Computed values

Compound, Space group, Theory, Average electron effective mass [mₑ], measured
cubic NaAg3HfSe4, P-43m, DFT-LDA, 0.23, -
monoclinic MgMnAs2O7, P2_1/c, r2SCAN+U, 0.42, -
trigonal CsFeInH6, P312, DFT (r2SCAN), 1.40, -
trigonal RbCaSbBr6, P312, r2SCAN+rVV10, 1.10, -
Al3GaP3Sb, Amm2, DFT (PBEsol), 0.30, -
tetragonal CHN, I4mm, rVV10, 1.03, -
orthorhombic In2Se3, Imm2, r2SCAN+rVV10, 0.14, In2Se3 (phase not stated): electron mass = 0.24 m_e
Ba2ZrSe4, P21/m, r2SCAN+rVV10, 0.77, -